DFT results

C-type scandium sesquioxide, vacancy–hydrogen complex (v(O)–H(i)) | DFT-HSE06 (remark: at or just beyond a band edge in HSE06) | charge-state transition level (-1/-2) referenced to the VBM: 5.75 eV | charge-state transition level (-1/-2) under the CBM: -0.06 eV
zirconium(IV) pyrophosphate (No. 58), manganese dopant on a zirconium site (Mn(Zr)) | DFT-HSE06 (remark: further charges may be stable; The perfect crystal gains by a distortion that a defect or a carrier set off in another calculation, so it is probably unstable at 0 K, and these numbers are for the undistorted form) | charge-state transition level (0/-1) referenced to the VBM: 1.49 eV | charge-state transition level (0/-1) under the CBM: 4.58 eV | charge-state transition level (-1/-2) referenced to the VBM: 3.14 eV | charge-state transition level (-1/-2) under the CBM: 2.93 eV
YP5 (P21/m), Se on P's site, site 4f at 0.29 0.53 0.4 | r2SCAN with HSE06 band edges (remark: further charges may be stable) | charge-state transition level (+1/0) referenced to the VBM: 0.67 eV | charge-state transition level (+1/0) under the CBM: 0.04 eV
NaKTe (No. 62), hydrogen interstitial defect (H(i)) | DFT-HSE06 | charge-state transition level (+1/-1) referenced to the VBM: 1.70 eV | charge-state transition level (+1/-1) under the CBM: 1.20 eV
Hg2AgBS4 (No. 31), missing boron atom (v(B)) | r2SCAN with HSE06 band edges (remark: further charges may be stable) | charge-state transition level (+1/-1) referenced to the VBM: 0.98 eV | charge-state transition level (+1/-1) under the CBM: 0.66 eV | charge-state transition level (-1/-3) referenced to the VBM: 1.32 eV | charge-state transition level (-1/-3) under the CBM: 0.32 eV
sphalerite (zinc monosulfide), chlorine–chlorine complex (Cl(S)–Cl(S)) | DFT-r2SCAN (remark: the host may rearrange around Cl_S–Cl_S(0)) | charge-state transition level (+2/0) referenced to the VBM: 2.14 eV
triclinic disilver dimolybdate, silver self-interstitial (Ag(i)) | r2SCAN with HSE06 band edges (remark: further charges may be stable) | charge-state transition level (+1/0) referenced to the VBM: 2.60 eV | charge-state transition level (+1/0) under the CBM: 0.48 eV
Ga2TeSe4 (No. 87), hydrogen interstitial defect (H(i)) | DD-RSH-CAM | charge-state transition level (+1/0) referenced to the VBM: 1.48 eV | charge-state transition level (+1/0) under the CBM: 0.82 eV | charge-state transition level (0/-1) referenced to the VBM: 1.48 eV | charge-state transition level (0/-1) under the CBM: 0.82 eV
ordered Sn0.875Ge0.125O2 (No. 71), antimony dopant on a tin site (Sb(Sn)), site 2a at 0 0 0 | r2SCAN with HSE06 band edges (remark: further charges may be stable) | charge-state transition level (+1/0) referenced to the VBM: 2.81 eV | charge-state transition level (+1/0) under the CBM: 0.02 eV
TiBa3S5 (No. 140), fluorine dopant on a sulfur site (F(S)), site 4c at 0 0 0 | DFT-HSE06 | charge-state transition level (+1/0) referenced to the VBM: 2.11 eV | charge-state transition level (+1/0) under the CBM: 0.10 eV
CuYSe2 (No. 10), iron dopant on a copper site (Fe(Cu)) | DFT-HSE06 | charge-state transition level (+1/0) referenced to the VBM: 1.03 eV | charge-state transition level (+1/0) under the CBM: 0.58 eV
GaCdAsS (No. 160), missing cadmium atom (v(Cd)) | r2SCAN with HSE06 band edges (remark: further charges may be stable) | charge-state transition level (-1/-2) referenced to the VBM: 0.86 eV | charge-state transition level (-1/-2) under the CBM: 0.53 eV
burnt lime, sodium dopant on a calcium site (Na(Ca)) | r2SCAN with HSE06 band edges (remark: further charges may be stable) | charge-state transition level (0/-1) referenced to the VBM: 0.81 eV | charge-state transition level (0/-1) under the CBM: 4.50 eV
Cu2CdSiSe4 (Pmn21), P on Si's site | r2SCAN with HSE06 band edges | charge-state transition level (+1/0) referenced to the VBM: 1.04 eV | charge-state transition level (+1/0) under the CBM: 0.53 eV | charge-state transition level (0/-1) referenced to the VBM: 1.20 eV | charge-state transition level (0/-1) under the CBM: 0.37 eV
ordered In0.5Al0.5Sb (No. 160), magnesium dopant on an aluminum site (Mg(Al)) | r2SCAN+rVV10 with HSE06 band edges | charge-state transition level (0/-1) referenced to the VBM: 0.03 eV | charge-state transition level (0/-1) under the CBM: 1.13 eV
3C-carborundum, vanadium dopant on a silicon site | r2SCAN with HSE06 band edges (remark: further charges may be stable) | charge-state transition level (+1/0) referenced to the VBM: 1.40 eV | charge-state transition level (+1/0) under the CBM: 0.83 eV; vs lab value: SiC (3C, F-43m): defect level above the valence band = 1.7 eV (for V, donor, optical photoionization threshold, p-type, photo-EPR), defect level below the conduction band = 0.66 eV (for V, 300 K, donor)